{"compound": "Cs2VAs2", "space_group": "Ibam", "method": "r2SCAN+rVV10", "electron DOS mass mde [mₑ]": 0.95, "effective DOS Nc (T = 300 K) [cm^-3]": 2.3e+19, "spacing of the two lowest conduction bands in the spin channel of the CBM [eV]": 0.71, "mh* [mₑ]": 0.26, "mh* (DOS) [mₑ]": 2.1, "effective density of states for holes at T = 300 K [cm^-3]": 7.5e+19}